Within r²SCAN+rVV10, monoclinic C9H8ClCoN3O3 (Cc, #9) is found to have an effective hole mass 6° away from the [101] direction of 5.0 m0, a hole effective mass along b of 5.1 m0 and an effective hole mass 21° away from the [10−1] direction of 44 m0.
Within r2SCAN meta-GGA, AgRuO4 (P-1) is found to have an effective hole mass 18° away from the [1−10] direction of 0.68 m0, an effective hole mass 7° away from the [101] direction of 2.5 m0 and an effective hole mass 12° away from the [11−1] direction of 10 m0.